- Li<sub>2</sub>MgSiO<sub>4</sub>(101) (space group No. 82): r2SCAN (remark: may be polar) surface energy 1.38 J m-2
- ScIn6GaN8 (space group P3m1): PET-OMAD-S (machine-learned potential) B<sub>0</sub> 140 GPa
- Rb<sub>2</sub>AgAs<sub>3</sub>Se<sub>6</sub> (space group No. 14), tin-on-arsenic substitution (SnAs), site 4e at 0.34 0.54 0.37, in the growth that favours it most: r2SCAN+rVV10 with HSE06 band edges defect formation energy at mid-gap 0.51 eV
- Ti<sub>2</sub>MnPtSb<sub>2</sub> (space group No. 160): r2SCAN formation energy from the elements -0.63 eV/atom